1. LaNiHf2N4 (Cmcm): r2SCAN 5d orbital population per La atom (occupied states) 1.5, barycentre of the filled part of the La 5d band referenced to the Fermi energy -3.55 eV, 4f orbital population per La atom (occupied states) 0.3, barycentre of the filled part of the La 4f band referenced to the Fermi energy -2.29 eV, 3d orbital population per Ni atom (occupied states) 8.5, barycentre of the filled part of the Ni 3d band referenced to the Fermi energy -2.34 eV
2. LiFe2Br6 (C2/c): r²SCAN+U+rVV10 3d orbital population per Fe atom (occupied states) 6.1, occupied Fe 3d band center relative to the valence band maximum -4.71 eV, 4p orbital population per Br atom (occupied states) 5.5, occupied Br 4p band center relative to the valence band maximum -1.68 eV
3. RbLiCd2Cl6 (C2/c): r²SCAN+rVV10 4p orbital population per Rb atom (occupied states) 6.0, occupied Rb 4p band center relative to the valence band maximum -8.26 eV, 4d orbital population per Cd atom (occupied states) 10, occupied Cd 4d band center relative to the valence band maximum -6.64 eV, 3p orbital population per Cl atom (occupied states) 5.7, occupied Cl 3p band center relative to the valence band maximum -1.22 eV
4. AuMo6Te6 (C2): r²SCAN+rVV10 5p orbital population per Te atom (occupied states) 4.3, barycentre of the filled part of the Te 5p band referenced to the Fermi energy -2.87 eV
5. LaCoAg (Pmma): r2SCAN 5d orbital population per La atom (occupied states) 2.3, barycentre of the filled part of the La 5d band referenced to the Fermi energy -2.08 eV, 4f orbital population per La atom (occupied states) 0.2, barycentre of the filled part of the La 4f band referenced to the Fermi energy -1.64 eV, 3d orbital population per Co atom (occupied states) 7.8, barycentre of the filled part of the Co 3d band referenced to the Fermi energy -2.11 eV
6. C8H8BrClO (P2_1/c): r²SCAN+rVV10 4p orbital population per Br atom (occupied states) 5.1, occupied Br 4p band center relative to the valence band maximum -2.29 eV, 3p orbital population per Cl atom (occupied states) 5.1, occupied Cl 3p band center relative to the valence band maximum -3.31 eV
7. C8H13N3O5 (P2_1): r²SCAN+rVV10 2p orbital population per N atom (occupied states) 3.4, occupied N 2p band center relative to the valence band maximum -5.61 eV
8. MnAu4Bi (P4/mmm): r2SCAN 6p orbital population per Bi atom (occupied states) 3.2, barycentre of the filled part of the Bi 6p band referenced to the Fermi energy -3.80 eV
9. V2OF5 (P1): r²SCAN+U 3d orbital population per V atom (occupied states) 2.9, occupied V 3d band center relative to the valence band maximum -3.14 eV, 2p orbital population per O atom (occupied states) 4.6, occupied O 2p band center relative to the valence band maximum -3.90 eV, 2p orbital population per F atom (occupied states) 5.6, occupied F 2p band center relative to the valence band maximum -4.98 eV
10. YMgCo (Cmcm): r2SCAN 4d orbital population per Y atom (occupied states) 2.3, barycentre of the filled part of the Y 4d band referenced to the Fermi energy -1.84 eV, 3d orbital population per Co atom (occupied states) 7.9, barycentre of the filled part of the Co 3d band referenced to the Fermi energy -2.20 eV
11. SrCa3Au (P2_1/m): r2SCAN 5d orbital population per Au atom (occupied states) 9.9, barycentre of the filled part of the Au 5d band referenced to the Fermi energy -4.96 eV
12. LaYAg2Sb4 (P4mm): r²SCAN+rVV10 4d orbital population per Ag atom (occupied states) 9.8, barycentre of the filled part of the Ag 4d band referenced to the Fermi energy -4.82 eV, 5s orbital population per Sb atom (occupied states) 1.6, barycentre of the filled part of the Sb 5s band referenced to the Fermi energy -9.27 eV, 5p orbital population per Sb atom (occupied states) 3.6, barycentre of the filled part of the Sb 5p band referenced to the Fermi energy -2.66 eV
13. TlRuO3 (R-3): r²SCAN+rVV10 2p orbital population per O atom (occupied states) 4.8, occupied O 2p band center relative to the valence band maximum -4.16 eV
14. GeTe (Pnma): r²SCAN+rVV10 4s orbital population per Ge atom (occupied states) 1.8, occupied Ge 4s band center relative to the valence band maximum -7.45 eV, 4p orbital population per Ge atom (occupied states) 2.2, 5s orbital population per Te atom (occupied states) 1.8, occupied Te 5s band center relative to the valence band maximum -11.42 eV, 5p orbital population per Te atom (occupied states) 4.1
15. ScNb5C5 (C2/m): r2SCAN 3d orbital population per Sc atom (occupied states) 1.9, 4d orbital population per Nb atom (occupied states) 3.9, 2p orbital population per C atom (occupied states) 3.2, barycentre of the filled part of the C 2p band referenced to the Fermi energy -3.85 eV
16. LaRuSn (Pnma): r2SCAN 5d orbital population per La atom (occupied states) 2.2, barycentre of the filled part of the La 5d band referenced to the Fermi energy -2.15 eV, 4f orbital population per La atom (occupied states) 0.2, barycentre of the filled part of the La 4f band referenced to the Fermi energy -1.48 eV, 4d orbital population per Ru atom (occupied states) 7.5, barycentre of the filled part of the Ru 4d band referenced to the Fermi energy -1.82 eV
17. Tb2ZnMnO6 (P2_1/c): r²SCAN+U 5d orbital population per Tb atom (occupied states) 1.2, occupied Tb 5d band center relative to the valence band maximum -2.86 eV, 3d orbital population per Zn atom (occupied states) 9.9, occupied Zn 3d band center relative to the valence band maximum -4.38 eV, 3d orbital population per Mn atom (occupied states) 4.8, occupied Mn 3d band center relative to the valence band maximum -3.58 eV
18. KRuIrO6 (P312): r2SCAN 3p orbital population per K atom (occupied states) 6.0, occupied K 3p band center relative to the valence band maximum -11.96 eV, 4d orbital population per Ru atom (occupied states) 5.6, occupied Ru 4d band center relative to the valence band maximum -4.51 eV, 5d orbital population per Ir atom (occupied states) 6.1, occupied Ir 5d band center relative to the valence band maximum -5.12 eV
19. SrMnRuAs2 (I-4m2): r2SCAN 4p orbital population per As atom (occupied states) 4.0, barycentre of the filled part of the As 4p band referenced to the Fermi energy -3.85 eV
20. BaAuAl3 (Cmcm): r2SCAN 5p orbital population per Ba atom (occupied states) 5.9, barycentre of the filled part of the Ba 5p band referenced to the Fermi energy -13.29 eV, 5d orbital population per Au atom (occupied states) 9.6, barycentre of the filled part of the Au 5d band referenced to the Fermi energy -5.22 eV, 3p orbital population per Al atom (occupied states) 2.4, barycentre of the filled part of the Al 3p band referenced to the Fermi energy -2.84 eV
21. Ba3Au3In8 (C2/m): r2SCAN 5p orbital population per In atom (occupied states) 2.3, barycentre of the filled part of the In 5p band referenced to the Fermi energy -2.72 eV
22. MgCdZn2S4 (I-42m): r2SCAN 4d orbital population per Cd atom (occupied states) 10, occupied Cd 4d band center relative to the valence band maximum -7.45 eV, 3d orbital population per Zn atom (occupied states) 10, occupied Zn 3d band center relative to the valence band maximum -5.82 eV, 3p orbital population per S atom (occupied states) 5.3, occupied S 3p band center relative to the valence band maximum -2.06 eV
23. Ba4InIrO8 (Cmmm): r2SCAN 5p orbital population per Ba atom (occupied states) 5.9, occupied Ba 5p band center relative to the valence band maximum -12.02 eV, 5s orbital population per In atom (occupied states) 0.5, occupied In 5s band center relative to the valence band maximum -6.15 eV, 5p orbital population per In atom (occupied states) 0.7, occupied In 5p band center relative to the valence band maximum -4.33 eV
24. LiGaGe (P6_3mc): r2SCAN 4s orbital population per Ga atom (occupied states) 1.1, barycentre of the filled part of the Ga 4s band referenced to the Fermi energy -7.79 eV, 4p orbital population per Ga atom (occupied states) 2.2, barycentre of the filled part of the Ga 4p band referenced to the Fermi energy -4.54 eV, 4s orbital population per Ge atom (occupied states) 1.3, barycentre of the filled part of the Ge 4s band referenced to the Fermi energy -9.55 eV
25. CaZn2Al2 (I4/mmm): r2SCAN 3d orbital population per Zn atom (occupied states) 9.9, barycentre of the filled part of the Zn 3d band referenced to the Fermi energy -7.56 eV, 3p orbital population per Al atom (occupied states) 2.9, barycentre of the filled part of the Al 3p band referenced to the Fermi energy -3.01 eV
26. Ca3Ni7In2 (R-3m): r2SCAN 3d orbital population per Ni atom (occupied states) 9.0, barycentre of the filled part of the Ni 3d band referenced to the Fermi energy -1.54 eV, 5s orbital population per In atom (occupied states) 1.3, barycentre of the filled part of the In 5s band referenced to the Fermi energy -6.24 eV, 5p orbital population per In atom (occupied states) 2.6, barycentre of the filled part of the In 5p band referenced to the Fermi energy -3.44 eV
27. K4Sc3US8 (R-3m): r2SCAN 3p orbital population per K atom (occupied states) 6.0, barycentre of the filled part of the K 3p band referenced to the Fermi energy -15.36 eV, 3d orbital population per Sc atom (occupied states) 1.6, 6d orbital population per U atom (occupied states) 2.2, 5f orbital population per U atom (occupied states) 3.1, barycentre of the filled part of the U 5f band referenced to the Fermi energy -0.84 eV
28. Li2Mn3SnO8 (Cmc2_1): r²SCAN+U 2p orbital population per O atom (occupied states) 5.1, occupied O 2p band center relative to the valence band maximum -3.62 eV
29. Ba2AgZn (P4/mmm): r2SCAN 5p orbital population per Ba atom (occupied states) 6.0, barycentre of the filled part of the Ba 5p band referenced to the Fermi energy -14.21 eV, 4d orbital population per Ag atom (occupied states) 9.9, barycentre of the filled part of the Ag 4d band referenced to the Fermi energy -4.78 eV, 3d orbital population per Zn atom (occupied states) 10, barycentre of the filled part of the Zn 3d band referenced to the Fermi energy -7.21 eV
30. CsHI (Immm): r²SCAN+rVV10 5p orbital population per Cs atom (occupied states) 6.0, occupied Cs 5p band center relative to the valence band maximum -7.13 eV, 1s orbital population per H atom (occupied states) 1.0, occupied H 1s band center relative to the valence band maximum -5.40 eV, 5p orbital population per I atom (occupied states) 5.8, occupied I 5p band center relative to the valence band maximum -0.35 eV
31. Rb4CuAuAs2 (C2/m): r²SCAN+rVV10 4s orbital population per As atom (occupied states) 1.7, occupied As 4s band center relative to the valence band maximum -9.92 eV, 4p orbital population per As atom (occupied states) 4.5, occupied As 4p band center relative to the valence band maximum -1.53 eV
32. V2W (P-3m1): r2SCAN 3d orbital population per V atom (occupied states) 3.9, barycentre of the filled part of the V 3d band referenced to the Fermi energy -1.48 eV, 5d orbital population per W atom (occupied states) 5.1, barycentre of the filled part of the W 5d band referenced to the Fermi energy -2.27 eV